{"compound": "cadmium nitride", "space_group": "P3̄m1", "method": "r2SCAN", "density of states within about 0.2 eV of the Fermi level [states/eV per atom]": 0.087}
{"compound": "Nb₇VO₂₀", "space_group": "Immm", "method": "r2SCAN", "density [g/cm³]": 4.34, "energy above competing phases [meV/atom]": 19, "cohesive energy [eV/atom]": 6.63}
{"compound": "Ba₉Ge₄O", "space_group": "I4/m", "system": "evaluated at temperature T = 300 K", "method": "r2SCAN", "lattice thermal conductivity (a) [W/(m K)]": 0.44, "lattice thermal conductivity (b) [W/(m K)]": 0.44, "lattice thermal conductivity (c) [W/(m K)]": 0.70}
{"compound": "ordered Hg₀.₅Zn₀.₅Se", "space_group": "Pmn2₁", "method": "r2SCAN", "band edge's slope at 300 K (valence edge at a fixed lattice) [meV/K]": 0.01, "band edge's zero point shift (valence edge at a fixed lattice) [meV]": 23, "band edge's shift at 300 K (valence edge at a fixed lattice) [meV]": 17}
{"compound": "TaWTiC₃", "space_group": "R3", "method": "r2SCAN+SOC", "density of states within about 0.2 eV of the Fermi level [states/eV per atom]": 0.815}
{"compound": "K2BaHgAs2", "space_group": "Pmc21", "method": "r2SCAN+rVV10", "electrons per atom (filled shells, K 3p)": 6.0, "band centre from the Fermi level (filled shells, K 3p) [eV]": -15.11, "electrons per atom (filled shells, Ba 5p)": 6.0, "band centre from the Fermi level (filled shells, Ba 5p) [eV]": -13.29, "electrons per atom (filled shells, Hg 5d)": 9.9, "band centre from the Fermi level (filled shells, Hg 5d) [eV]": -7.27}
{"compound": "Tl3Al3Se4Te2", "space_group": "Cm", "method": "evGW@r2SCAN", "theoretical band gap [eV]": 0.69}
{"compound": "Ti5Mn3", "space_group": "P4/mmm", "method": "r2SCAN", "magnetisation [T]": 0.16, "spin polarisation at Fermi level [%]": 72}
{"compound": "Hf₂TaIr", "space_group": "P4/mmm", "method": "r2SCAN", "field gradient's asymmetry (Hf)": 0.00, "field gradient Vzz (Ta) [×10²¹ V/m²]": 25.3, "field gradient's asymmetry (Ta)": 0.00}
{"compound": "SrF₂(110) (Fm3̄m)/LiRhO₂(101̄4) (R3̄m) interface", "method": "r2SCAN+rVV10", "work of separation [J/m²]": 0.950, "shortest distance across [Å]": 2.07, "interface dipole [eV]": -1.23}
{"compound": "Co₄Fe₈V₃O₁₈(PO₄)₃", "space_group": "C2", "method": "r2SCAN+U", "largest altermagnetic splitting [eV]": 0.41, "mean altermagnetic splitting [eV]": 0.159, "lead of the best altermagnetic order over the best other [meV per magnetic atom]": 8.3}
{"compound": "ordered MgSe₀.₅Te₀.₅", "space_group": "I4̄2d", "method": "HSE06", "theoretical band gap [eV]": 3.21}